DFT results

rhombohedral Pt3Fe4 (space group #146) by AM05 → magnetic moment 1.75 μB/atom
monoclinic NaOH·4H2O (space group #5) by r2SCAN+rVV10 → mean Bader charge (Na) 0.89 e, mean Bader charge (O) -1.30 e, mean Bader charge (H) 0.62 e
monoclinic TaNb2C3 (space group #12) by r2SCAN → colour CIELAB (L*) 73, colour CIELAB (a*) 4, colour CIELAB (b*) 16, colour CIELAB (C*) 17
monoclinic KBiCuCl6 (space group #5) by r2SCAN+rVV10 → magnetic moment 0.11 μB/atom
monoclinic La5Rh2Ge5 (space group #12) by r2SCAN → colour CIELAB (L*) 73, colour CIELAB (a*) 0.00, colour CIELAB (b*) -1, colour CIELAB (C*) 1
monoclinic La2SiO5 (space group #14), native Si interstitial (Si_i), growth conditions most conducive to defect formation by r2SCAN with HSE06 band edges (remark: further charges may be stable) → formation energy with Fermi level at valence band top (charge -2) 13.00 eV, formation energy with Fermi level at valence band top (charge -3) 18.83 eV, formation energy with Fermi level at valence band top (charge -4) 24.30 eV
La20Al20O60 glass (at.%), interstitial F atom (F_i) by HSE06 (remark: this method missed its lab check; a learned potential made the glass; only 2 of 6 sites gave a value) → standard deviation over sites of the vertical level above valence band (charge 0 to -1) 0.02 eV
tetragonal HgSnAs2 (space group #122) by PBEsol+SOC (remark: doubtful: it includes the strain energy of another functional's geometry) → formation energy -0.01 eV/atom
triclinic C14H10N4O3 (space group #2) by r2SCAN+rVV10 shifted to the HSE06 gap → calculated onset above band gap 0.12 eV, onset of direct absorption at 10 per μm 2.42 eV, direct absorption at 589 nm 0.00 per μm, efficiency of an ideal solar cell 0.5 μm thick by direct absorption 14.4 %
trigonal As3AlN3P (space group #156) by PBEsol → density of states within about 0.2 eV of the Fermi level 0.257 states/eV per atom
Ta2O5 (space group C2/m), holes by HSE06 + spin-orbit coupling → highest power factor over relaxation time (300 K) 11 ×10¹⁰ W/(m K² s), highest power factor over relaxation time (600 K) 30 ×10¹⁰ W/(m K² s), highest power factor over relaxation time (900 K) 46 ×10¹⁰ W/(m K² s)
tetragonal ordered Hf0.5Ti0.5Pd7 (space group #123) by r2SCAN → quadrupole coupling size (Ti) 8.29 MHz, highest NQR line (Ti) 1.78 MHz
Be3HgS4 (space group Cmmm) by PBEsol → density 5.145 g/cm³, mean distance to the nearest neighbour 2.347 Å, lattice constant a 6.963 Å, lattice constant b 9.730 Å, lattice constant c 3.391 Å, mean distance from the Be site to its 6 nearest neighbours 2.381 Å
orthorhombic ordered InAs0.25Sb0.75 (space group #42) by MACE-MPA-0 (machine-learned potential) → volume 34.5 Å³/atom
monoclinic NiMo6Te6 (space group #12) by r2SCAN+rVV10 → lead of parallel spins over the best other order -18 meV per magnetic atom
ordered Hf0.5Zr0.5O2 (space group #115) by r2SCAN → magnetic moment 0.00 μB/atom